Crystal; Space group; Functional; Remark; Result; expt.
trigonal Zr2TiNbN4; P3m1; PBEsol+DMFT; -; electronic specific heat coefficient 9.048 mJ/(mol K²); -
orthorhombic SnO2; Fddd; r²SCAN; -; "average linear thermal expansion coefficient at 300 K 2.585 ppm/K; Gruneisen gamma at 300 K 0.565; C_p at 300 K 55.68 J/(mol K); standard entropy at 298.15 K 54.93 J/(mol K)"; "SnO2 (P42/mnm): linear thermal expansion coefficient 3.4 10⁻⁶/K (298 K), standard entropy 49 J/(mol K) (298 K); SnO2 (rutile, P42/mnm): Grüneisen parameter 0.892 (298 K, thermodynamic, from measured expansion, bulk modulus and heat capacity); SnO2 (tetragonal, P42/mnm): heat capacity 52.6 J/(mol K) (298 K)"
monoclinic NiSe4; P21/c; r2SCAN+rVV10; -; "energy above the ground-state hull 77 meV per atom; cohesive energy E_c 3.27 eV per atom; density of states at the Fermi level 0.50 per eV per atom; bare Sommerfeld coefficient 5.90 mJ/(mol K²); crystal density 5.82 g/cm3"; -
BaMgGaAl2; Imm2; r²SCAN; -; "energy above the ground-state hull 4 meV per atom; cohesive energy E_c 3.08 eV per atom; density of states at the Fermi level 0.36 per eV per atom; bare Sommerfeld coefficient 4.25 mJ/(mol K²); crystal density 3.87 g/cm3"; -
tetragonal V4ZrC4; I4/m; PBEsol+DMFT; -; electronic specific heat coefficient 13.572 mJ/(mol K²); -
orthorhombic La2Pd3Ga; Fmmm; r²SCAN; -; "energy above the ground-state hull 49 meV per atom; cohesive energy E_c 4.67 eV per atom; density of states at the Fermi level 0.62 per eV per atom; bare Sommerfeld coefficient 8.76 mJ/(mol K²); crystal density 8.13 g/cm3"; -
orthorhombic KBaMnO4; Pnma; r2SCAN+U; -; "molar heat capacity at constant volume at 50 K 43.4 J/(mol K); molar heat capacity at constant volume at 100 K 85.4 J/(mol K); molar heat capacity at constant volume at 200 K 123.2 J/(mol K); molar heat capacity at constant volume at 298 K 141.4 J/(mol K); molar heat capacity at constant volume at 600 K 163.1 J/(mol K); molar heat capacity at constant volume at 1000 K 170.1 J/(mol K)"; -
MgFe3Rh4; Pmmm; r²SCAN; -; "energy above the ground-state hull 10 meV per atom; cohesive energy E_c 5.02 eV per atom; density of states at the Fermi level 0.29 per eV per atom; bare Sommerfeld coefficient 5.52 mJ/(mol K²); crystal density 9.15 g/cm3"; -
tetragonal Ca2Sc2Ge2O; I4/mmm; r²SCAN; -; "energy above the ground-state hull 0.0 meV per atom; cohesive energy E_c 4.88 eV per atom; density of states at the Fermi level 0.10 per eV per atom; bare Sommerfeld coefficient 1.61 mJ/(mol K²); crystal density 3.82 g/cm3"; -
Ag2AuGa8; C2/m; r²SCAN; -; "energy above the ground-state hull 105 meV per atom; cohesive energy E_c 2.86 eV per atom; density of states at the Fermi level 0.29 per eV per atom; bare Sommerfeld coefficient 7.6 mJ/(mol K²); crystal density 7.90 g/cm3; formation energy with SOC 0.036 eV per atom"; -
orthorhombic Y2Rh3Si5; Ibam; r²SCAN; -; "energy above the ground-state hull 0.0 meV per atom; cohesive energy E_c 5.82 eV per atom; density of states at the Fermi level 0.38 per eV per atom; bare Sommerfeld coefficient 9.0 mJ/(mol K²); crystal density 6.39 g/cm3"; -
a-Ta0.67Ba0.33O2; -; r2SCAN+rVV10; a learned potential made the glass; "phonon entropy S_ph (T = 300 K) 2.83 k_B per atom; energy of zero-point motion 65.2 meV per atom"; -